Simulation summary

We ran r2SCAN on GaInZnSe₂S₂ [C2, monoclinic] and found that its Zn 3d PDOS per atom integrated over occupied states is 10, its VBM-referenced center of mass of the occupied Zn 3d partial DOS is -6.16 eV, its In 5s PDOS per atom integrated over occupied states is 1.0, its VBM-referenced center of mass of the occupied In 5s partial DOS is -5.92 eV, its In 5p PDOS per atom integrated over occupied states is 1.5 and its Ga 4s PDOS per atom integrated over occupied states is 1.0.

We ran HSE06 on CoCuP₂O₇ [P1, triclinic] and found that its calculated Eg^dir is 3.16 eV.

We ran r2SCAN on Zn₂Rh₃Ge₂ [R-3m, rhombohedral] and found that its hyperbolic window width is 0.00 eV and its interband ε2 averaged over 800–2500 nm is 22.

When CH₃CoNa₃O₇P₂ [P2₁/m, monoclinic] is calculated with r2SCAN+rVV10, the mean-field transition temperature TMF is 110 K, the Curie-Weiss temperature θCW is -108 K, the magnon bandwidth is 19 meV and the maximum spin wave speed c_max is 11 km s⁻¹.

When La3Ru2Pd2Ge4 [Immm] is calculated with r2SCAN, the imaginary part of the interband dielectric function at 3 eV is 13 and the imaginary part of the interband dielectric function at 5 eV is 8.8.

When BaRuB₂O₆ [R-3c, rhombohedral] is calculated with r2SCAN, the V/N is 12.4 Å3/atom.

We ran r2SCAN+rVV10 on Ag₂Ba₂Te₃ [C2/m, monoclinic] and found that its formation energy relative to the convex hull is 32 meV atom⁻¹, its E_coh is 3.84 eV atom⁻¹, its ρ is 6.27 g/cm^3 and its formation energy E_f calculated with spin–orbit coupling (SOC) is -1.220 eV atom⁻¹.

We ran r2SCAN on InCu₄Mg [F-43m, cubic] (remark: metallic, and in good metals electrons carry most of the heat) and found that its electronic thermal conductivity from the Wiedemann–Franz law at 300 K is 82 W m-1 K-1, its ratio of bulk to shear moduli (K/G) is 3.01, its P-wave velocity VP is 4.63 km s⁻¹, its transverse elastic wave velocity vt is 2.22 km s⁻¹, its vm is 2.50 km s⁻¹, its Debye temperature is 307 K and its minimum lattice thermal conductivity is 0.86 W m-1 K-1.

We ran r2SCAN on beta-boron trioxide and found that its net magnetization is 0.00 Bohr magnetons per atom.

When NaZr2SbTe2 [R-3m] is calculated with r2SCAN, the lowest optical phonon frequency at Γ (imaginary shown as negative) is 74.28 cm-1.

When Al₈NiLi₂ [P4/mmm, tetragonal] is calculated with r2SCAN, the worst-axis resistivity scaling figure of merit ρ0 × λ is 15.7 ×10⁻¹⁶ Ω m².

We ran r2SCAN on SnIr₄Si₃ [Pm, monoclinic] and found that its shortest Ir–Si bond length is 2.37 Å and its shortest Ir–Sn bond length is 2.61 Å.